First-principles data

monoclinic GaAu<sub>6</sub>Y [C2/m, No. 12] was studied in r2SCAN, where its unscreened Drude plasma frequency ħω_p equals 4.88 eV, its smallest principal Drude plasma energy ħω_p equals 3.90 eV, its energy of the lowest plasmon mode equals 11.58 eV, its plasmonic figure of merit −ε′/ε″ at 633 nm equals 0.70, its solar absorptance α<sub>s</sub> (opaque) equals 32 % and its T<sub>lum</sub> (film thickness 10 nm) equals 25 %.
tetragonal AgScAs<sub>2</sub> [P4/nmm, No. 129] was studied in r2SCAN, where its unscreened Drude plasma frequency ħω_p equals 4.78 eV, its smallest principal Drude plasma energy ħω_p equals 1.84 eV, its energy of the lowest plasmon mode equals 16.67 eV, its solar absorptance α<sub>s</sub> (opaque) equals 43 %, its T<sub>lum</sub> (film thickness 10 nm) equals 25 % and its spectral width of the hyperbolic regime equals 0.55 eV.
Within r2SCAN, inverse Heusler Mn2RhGa [F-43m] is found to have an unscreened Drude plasma frequency ħω_p of 5.05 eV, an energy of the lowest plasmon mode of 14.93 eV, a solar absorptance α<sub>s</sub> (opaque) of 47 %, a T<sub>lum</sub> (film thickness 10 nm) of 30 % and an average interband contribution to Im(ε) in the 800–2500 nm range of 19.
Within r2SCAN, tetragonal Al<sub>4</sub>CuNi<sub>5</sub> [P4/mmm, No. 123] is found to have an unscreened Drude plasma frequency ħω_p of 5.88 eV, a smallest principal Drude plasma energy ħω_p of 4.77 eV, an energy of the lowest plasmon mode of 17.57 eV, a plasmonic figure of merit −ε′/ε″ at 633 nm of 0.48, a solar absorptance α<sub>s</sub> (opaque) of 37 % and a T<sub>lum</sub> (film thickness 10 nm) of 40 %.